{"formula": "triclinic InGa7O12", "sg": "P-1", "xc": "r2SCAN meta-GGA", "vibrational entropy at 50 K [J/(mol K)]": 16, "vibrational entropy at 100 K [J/(mol K)]": 76, "vibrational entropy at 200 K [J/(mol K)]": 222, "vibrational entropy at 298 K [J/(mol K)]": 354, "vibrational entropy at 600 K [J/(mol K)]": 646, "vibrational entropy at 1000 K [J/(mol K)]": 888}
{"formula": "monoclinic Ra2YbAg5S6", "sg": "C2/m", "xc": "r2SCAN meta-GGA", "energy above the convex hull [meV/atom]": 0.0, "cohesion energy [eV per atom]": 3.79, "electronic density of states at the Fermi level N(E_F) [per eV per atom]": 0.42, "unrenormalised electronic heat capacity coefficient [mJ/(mol K²)]": 14.0, "D_calc [g cm⁻³]": 6.74, "E_form (SOC) [eV per atom]": -1.145}